DFT results

| compound | space group | case | expt. | functional | result |
|---|---|---|---|---|---|
| GaAl2P3 | P31m | (10-10) slab, 17.3 Å thick film | - | DFT-HSE06 | calculated minimum direct energy gap 2.467 eV |
| Ba4RhAsBrCl | P2/m | ε_[010] = +2%, uniaxial | - | DFT-HSE06 | calculated minimum direct energy gap 1.481 eV |
| AlB2Sb3 | P3m1 | - | - | DFT-HSE06 | calculated minimum direct energy gap 0.642 eV |
| α-silver gallium oxide | R-3m | under biaxial strain of -3% in the (0001) plane, other dimensions fixed | unstrained AgGaO2 (β, Pna21): band gap 2.1 eV | LAK | calculated minimum direct energy gap 2.431 eV |
| PtF4 | I41md | -0.75% uniaxial strain along [110] | - | BLYP | calculated minimum direct energy gap 1.070 eV |
| CdGa2S2Se2 | P1 | in the MnGa2S2Se2 lattice | - | DFT-HSE06 | calculated minimum direct energy gap 2.813 eV; Hill-averaged shear modulus GH 22.81 GPa; Young's modulus E in the Hill approximation 58.26 GPa; VRH Poisson's ratio 0.277; longitudinal sound velocity vl (polycrystalline) 3.971 km/s; transverse sound velocity vt of the polycrystalline aggregate 2.205 km/s |
| Sn2Pb3Se2Te3 | R3m | ε_[1-100] = -2.4%, uniaxial | - | PBEsol0 | calculated minimum direct energy gap 0.908 eV |
| Rb3SeO4H | P-43m | - | - | DFT (LDA) | calculated minimum direct energy gap 2.351 eV |
| Cs2K2CdP2 | R-3m | - | - | DFT-HSE06 | calculated minimum direct energy gap 1.565 eV |
| KNaNb2S6 | Cm | - | - | DFT-HSE06 | calculated minimum direct energy gap 0.362 eV |
| BaCaPb | Pnma | under 4 GPa | - | ωB97X | calculated minimum direct energy gap 3.865 eV |
| Al3P2As | P3m1 | at 1 GPa | - | N12-SX | calculated minimum direct energy gap 3.408 eV |
| Ca2CdPBi | Cmc21 | ε_[100] = -1.5%, uniaxial | - | GW (G0W0 from r²SCAN) | calculated minimum direct energy gap 0.947 eV |
| GaN (gallium nitride) | - | - | band gap 3.39 eV (wurtzite, 298 K) | WC | calculated minimum direct energy gap 1.870 eV |
| Cd3BeS3Te | P3m1 | - | - | HISS | calculated minimum direct energy gap 1.011 eV; direction-averaged hole mass mh (harmonic mean) 0.330 m0 |
| GeO2 (germanium dioxide) | C2/m | - | GeO2 (rutile, P42/mnm): band gap 4.6 eV | optPBE-vdW | calculated minimum direct energy gap 3.249 eV |
| CuPN2 | I-42d | - | - | SG4 | calculated minimum direct energy gap 1.984 eV |
| Si2CN4 | Aea2 | +2.4% axial strain along [100] at fixed cross-section | - | GFN1-xTB (tight binding) | calculated minimum direct energy gap 4.055 eV |
| Sr2SbH | P4/nmm | in the Ca2SbH lattice | - | HSE12 | calculated minimum direct energy gap 1.440 eV |
| K3MgCdBiO6 | C2 | - | - | DFT-HSE06 | calculated minimum direct energy gap 3.080 eV |
| Cu3PTe2S2 | Pc | - | - | DFT-HSE06 | calculated minimum direct energy gap 1.135 eV |
| Ba2AuAs | Fm-3m | - | - | DD-r²SCANH | calculated minimum direct energy gap 1.291 eV |
| Mg2Nb2O7 | C2/m | (110) slab, 5.2 Å thick film | - | HSEsol | calculated minimum direct energy gap 5.338 eV |
| InGaAsSb | Pmm2 | - | - | HISS | calculated minimum direct energy gap 0.670 eV |